{"compound": "SrCu2O3 (strontium copper oxide)", "space_group": "#65", "system": "at 300 K", "method": "r²SCAN", "median MFP of heat-carrying phonons [nm]": 20, "median heat-carrier speed [km/s]": 3.3, "median τ of heat-carrying phonons [ps]": 6.3}
{"compound": "ZrV3S6 (zirconium vanadium sulfide)", "space_group": "#182", "method": "r²SCAN", "density of states at the Fermi level [per eV per atom]": 0.39}
{"compound": "FrBiTe2", "space_group": "R-3m", "method": "r2SCAN+rVV10", "electric field gradient Vzz at Fr [×10²¹ V/m²]": -26.1, "EFG asymmetry (Fr)": 0.00, "electric field gradient Vzz at Bi [×10²¹ V/m²]": 1.48, "EFG asymmetry (Bi)": 0.00, "magnitude of the Bi quadrupole coupling constant [MHz]": 15.1, "max. NQR freq. (Bi) [MHz]": 2.52}
{"compound": "La3AlO (lanthanum aluminum oxide)", "space_group": "#221", "method": "PBEsol+D3(BJ)", "lowest zone-centre optic mode frequency (negative when imaginary) [cm^-1]": 88.95}